First-principles data

compound; space group; case; functional; remark; result
beta-gold monoselenide; -; +0.5% [001] uniaxial strain; rVV10; without LO-TO splitting; top zone-centre optical mode 207 1/cm
zinc bichromate; P2₁, monoclinic; -; r2SCAN meta-GGA; -; "ratio of bulk to shear moduli (K/G) 1.45; longitudinal acoustic velocity 3.13 km s⁻¹; transverse speed of sound 1.88 km s⁻¹; average sound speed v_avg 2.08 km s⁻¹; Debye temperature T_D 245 K; minimal lattice thermal conductivity (k_min) 0.60 W/m·K"
YVS₄; P1̄, triclinic; -; PET-OMat-S+D3(BJ) (machine-learned potential); without LO-TO splitting; top zone-centre optical mode 528 1/cm
AgAlSnSe₄; I4̄, tetragonal; -; r2SCAN + spin-orbit coupling; -; "hole-band spin splitting 0.00 meV; linear spin-splitting coefficient for holes 0.11 eV Å; spin-orbit-induced spin splitting in the conduction band 0.00 meV"
Sr-hardystonite (distrontium zinc disilicate); -; Sr vacancy defect; r2SCAN with HSE06 band edges; further charges may be stable; "zero-phonon line for electron capture in charge state -1 3.85 eV; reorganization energy for electron capture by the q = -1 defect 1.38 eV; average phonon energy for electron capture in charge state -1 77 meV; lower bound on the Huang–Rhys factor S for electron capture in charge state -1 17.8; classical electron capture barrier for charge state -1 1.10 eV; luminescence band maximum for radiative capture of an electron by the defect with charge -1 2.47 eV"
ThCoSb; F4̄3m, cubic; Rh atom occupying a Co lattice site, site fraction 1/8; DFT (PBEsol); -; substitution energy -0.8 eV
stannite-type Cu₂ZnSiTe₄; -; -; r2SCAN meta-GGA; -; "temperature derivative of the energy gap at 300 K -0.19 meV/K; energy gap shift due to zero-point motion -30 meV; ΔE_g at 300 K relative to the static-lattice gap -70 meV; E_g(300 K) − E_g(0 K) -40 meV; Tr(ε_∞)/3 11.10"
C18H15CrNO3; P-1; H vacancy, site 2i at 0.18 0.81 0.85; r2SCAN+rVV10 with HSE06 band edges; further charges may be stable; "number of unpaired electrons in the 0 charge state 1; number of unpaired electrons in the -1 charge state 0.00"